Simulation summary

Task: estimate the r2SCAN meta-GGA result for Hf2CuGe2 (#12).
Answer: occupation n_4p per Ge atom 3.1 and DOS-weighted average of E − EF over occupied Ge 4p states -3.81 eV

Task: estimate the r²SCAN+rVV10 result for K2PbInBr5 (#36).
Answer: occupation n_3p per K atom 6.0, occupied K 3p band centre relative to the VBM -12.98 eV, occupation n_6s per Pb atom 2.0, occupied Pb 6s band centre relative to the VBM -7.18 eV, occupation n_6p per Pb atom 1.4 and occupation n_5s per In atom 1.9

Task: estimate the r2SCAN meta-GGA result for CrMn2GeN (#115).
Answer: occupation n_4p per Ge atom 3.4, DOS-weighted average of E − EF over occupied Ge 4p states -3.52 eV, occupation n_2p per N atom 4.4 and DOS-weighted average of E − EF over occupied N 2p states -6.09 eV

Task: estimate the r2SCAN meta-GGA result for La2Pd4Zn3Al (P-4m2).
Answer: occupation n_5d per La atom 2.2, DOS-weighted average of E − EF over occupied La 5d states -2.47 eV, occupation n_4f per La atom 0.2, DOS-weighted average of E − EF over occupied La 4f states -1.93 eV, occupation n_4d per Pd atom 9.4 and DOS-weighted average of E − EF over occupied Pd 4d states -3.38 eV

Q: What does r2SCAN meta-GGA give for La2Rh3IrSb4 (#115)?
A: The occupation n_5d per La atom is 2.2, the DOS-weighted average of E − EF over occupied La 5d states is -2.49 eV, the occupation n_4f per La atom is 0.2, the DOS-weighted average of E − EF over occupied La 4f states is -1.80 eV, the occupation n_4d per Rh atom is 8.5 and the DOS-weighted average of E − EF over occupied Rh 4d states is -2.77 eV.

Q: What does r²SCAN+rVV10 give for C14H10ClN3Pd (#15)?
A: The occupation n_4d per Pd atom is 8.6, the occupied Pd 4d band centre relative to the VBM is -2.25 eV, the occupation n_2p per C atom is 2.7, the occupied C 2p band centre relative to the VBM is -5.48 eV, the occupation n_2p per N atom is 3.4 and the occupied N 2p band centre relative to the VBM is -5.50 eV.

Q: What does r2SCAN meta-GGA give for Mo6AlSn (#200)?
A: The occupation n_4d per Mo atom is 5.3, the DOS-weighted average of E − EF over occupied Mo 4d states is -2.72 eV, the occupation n_3p per Al atom is 2.2, the DOS-weighted average of E − EF over occupied Al 3p states is -3.26 eV, the occupation n_5s per Sn atom is 1.1 and the DOS-weighted average of E − EF over occupied Sn 5s states is -9.25 eV.

Q: What does r2SCAN meta-GGA give for NaBaYWO6 (F-43m)?
A: The occupation n_2p per O atom is 5.0 and the occupied O 2p band centre relative to the VBM is -2.01 eV.

Q: What does r2SCAN meta-GGA give for Mg2PdZnGa (#11)?
A: The occupation n_4p per Ga atom is 2.8 and the DOS-weighted average of E − EF over occupied Ga 4p states is -3.29 eV.

Q: What does r²SCAN+rVV10 give for C7H7CuINO (#19)?
A: The occupation n_2p per C atom is 2.5, the occupied C 2p band centre relative to the VBM is -6.49 eV, the occupation n_2p per O atom is 4.5, the occupied O 2p band centre relative to the VBM is -5.20 eV, the occupation n_5p per I atom is 5.5 and the occupied I 5p band centre relative to the VBM is -3.11 eV.

Q: What does r2SCAN meta-GGA give for LiCe3S6 (#36)?
A: The occupation n_5d per Ce atom is 2.0, the occupation n_4f per Ce atom is 1.0, the occupied Ce 4f band centre relative to the VBM is -1.13 eV, the occupation n_3p per S atom is 4.6 and the occupied S 3p band centre relative to the VBM is -2.38 eV.

Task: estimate the r2SCAN meta-GGA result for Ti3NbIn2 (P-3m1).
Answer: occupation n_5p per In atom 2.6 and DOS-weighted average of E − EF over occupied In 5p states -2.34 eV

Task: estimate the r²SCAN+U result for Cs3Mn4P12O36 (Cm).
Answer: occupation n_2p per O atom 4.8 and occupied O 2p band centre relative to the VBM -4.51 eV

Task: estimate the r2SCAN meta-GGA result for Zr3NiPdAuZn3 (#174).
Answer: occupation n_4d per Zr atom 3.3, DOS-weighted average of E − EF over occupied Zr 4d states -2.22 eV, occupation n_3d per Ni atom 8.8, DOS-weighted average of E − EF over occupied Ni 3d states -2.45 eV, occupation n_4d per Pd atom 9.2 and DOS-weighted average of E − EF over occupied Pd 4d states -3.90 eV

Q: What does r2SCAN meta-GGA give for Sc2GeSe (#59)?
A: The occupation n_3d per Sc atom is 1.8, the DOS-weighted average of E − EF over occupied Sc 3d states is -2.30 eV, the occupation n_4s per Ge atom is 1.5, the DOS-weighted average of E − EF over occupied Ge 4s states is -8.12 eV, the occupation n_4p per Ge atom is 3.4 and the DOS-weighted average of E − EF over occupied Ge 4p states is -1.63 eV.

Task: estimate the r2SCAN meta-GGA result for La5Rh2O12 (#12).
Answer: occupation n_2p per O atom 4.8 and occupied O 2p band centre relative to the VBM -2.66 eV

Q: What does r²SCAN+U+rVV10 give for CuCoBr4 (#82)?
A: The occupation n_3d per Cu atom is 9.4, the occupied Cu 3d band centre relative to the VBM is -2.09 eV, the occupation n_3d per Co atom is 7.3, the occupied Co 3d band centre relative to the VBM is -3.50 eV, the occupation n_4p per Br atom is 5.5 and the occupied Br 4p band centre relative to the VBM is -2.04 eV.

Q: What does r2SCAN meta-GGA give for Y5Ni2Te (#140)?
A: The occupation n_5p per Te atom is 4.4 and the DOS-weighted average of E − EF over occupied Te 5p states is -4.56 eV.

Q: What does r2SCAN meta-GGA give for ScPtAs (#189)?
A: The occupation n_4p per As atom is 3.9 and the DOS-weighted average of E − EF over occupied As 4p states is -4.54 eV.

Q: What does r²SCAN+rVV10 give for KHg2ScCl8 (P-1)?
A: The occupation n_3p per K atom is 6.0, the occupied K 3p band centre relative to the VBM is -11.20 eV, the occupation n_5d per Hg atom is 9.9, the occupied Hg 5d band centre relative to the VBM is -5.41 eV, the occupation n_3d per Sc atom is 1.5 and the occupation n_3p per Cl atom is 5.5.

Task: estimate the r²SCAN+U+rVV10 result for RbCrI3 (C2/c).
Answer: occupation n_4p per Rb atom 6.0, occupied Rb 4p band centre relative to the VBM -11.16 eV, occupation n_3d per Cr atom 4.7, occupied Cr 3d band centre relative to the VBM -1.98 eV, occupation n_5p per I atom 5.5 and occupied I 5p band centre relative to the VBM -2.50 eV

Task: estimate the r2SCAN meta-GGA result for La6Ag5Sb (Immm).
Answer: occupation n_5d per La atom 2.3, DOS-weighted average of E − EF over occupied La 5d states -1.74 eV, occupation n_4f per La atom 0.1, DOS-weighted average of E − EF over occupied La 4f states -1.60 eV, occupation n_4d per Ag atom 9.7 and DOS-weighted average of E − EF over occupied Ag 4d states -5.01 eV

Task: estimate the r2SCAN meta-GGA result for K2Na2Eu4Nb2O13 (#15).
Answer: occupation n_4d per Nb atom 2.6, occupied Nb 4d band centre relative to the VBM -4.07 eV, occupation n_2p per O atom 4.9 and occupied O 2p band centre relative to the VBM -2.48 eV

Q: What does r2SCAN meta-GGA give for VP3 (Imm2)?
A: The occupation n_3d per V atom is 4.1, the DOS-weighted average of E − EF over occupied V 3d states is -2.26 eV, the occupation n_3p per P atom is 3.4 and the DOS-weighted average of E − EF over occupied P 3p states is -4.40 eV.

Task: estimate the r2SCAN meta-GGA result for TiFeCo2 (P4/mmm).
Answer: occupation n_3d per Ti atom 3.0, DOS-weighted average of E − EF over occupied Ti 3d states -2.69 eV, occupation n_3d per Fe atom 6.6, DOS-weighted average of E − EF over occupied Fe 3d states -3.71 eV, occupation n_3d per Co atom 7.8 and DOS-weighted average of E − EF over occupied Co 3d states -2.90 eV

Task: estimate the r²SCAN+U result for SrGaUO5 (#15).
Answer: occupation n_4s per Ga atom 0.5, occupied Ga 4s band centre relative to the VBM -6.64 eV, occupation n_4p per Ga atom 0.8, occupied Ga 4p band centre relative to the VBM -4.02 eV, occupation n_6d per U atom 1.6 and occupied U 6d band centre relative to the VBM -3.95 eV

Task: estimate the r²SCAN+U result for RbInNpCl6 (P42nm).
Answer: occupation n_5f per Np atom 3.8, occupied Np 5f band centre relative to the VBM -1.44 eV, occupation n_3p per Cl atom 5.4 and occupied Cl 3p band centre relative to the VBM -2.23 eV

Q: What does r2SCAN meta-GGA give for La2NiIr (#11)?
A: The occupation n_5d per La atom is 2.2, the DOS-weighted average of E − EF over occupied La 5d states is -2.36 eV, the occupation n_4f per La atom is 0.2, the DOS-weighted average of E − EF over occupied La 4f states is -1.83 eV, the occupation n_3d per Ni atom is 8.9 and the DOS-weighted average of E − EF over occupied Ni 3d states is -1.57 eV.

Q: What does r²SCAN+rVV10 give for Cd3AsI3 (Pm)?
A: The occupation n_4d per Cd atom is 10, the occupied Cd 4d band centre relative to the VBM is -8.28 eV, the occupation n_4s per As atom is 1.8, the occupied As 4s band centre relative to the VBM is -10.03 eV, the occupation n_4p per As atom is 4.6 and the occupied As 4p band centre relative to the VBM is -1.49 eV.

Task: estimate the r²SCAN+rVV10 result for Sr2CdSbP (#36).
Answer: occupation n_3p per P atom 4.8 and occupied P 3p band centre relative to the VBM -1.91 eV

Q: What does r²SCAN+U give for FrFeVF6 (#74)?
A: The occupation n_3d per Fe atom is 6.1, the occupied Fe 3d band centre relative to the VBM is -3.22 eV, the occupation n_3d per V atom is 2.9, the occupied V 3d band centre relative to the VBM is -2.81 eV, the occupation n_2p per F atom is 5.7 and the occupied F 2p band centre relative to the VBM is -5.34 eV.

Q: What does r2SCAN meta-GGA give for Sr5InGa5 (#187)?
A: The occupation n_5s per In atom is 1.6, the DOS-weighted average of E − EF over occupied In 5s states is -4.95 eV, the occupation n_5p per In atom is 3.4, the DOS-weighted average of E − EF over occupied In 5p states is -0.73 eV, the occupation n_4s per Ga atom is 1.2 and the DOS-weighted average of E − EF over occupied Ga 4s states is -6.01 eV.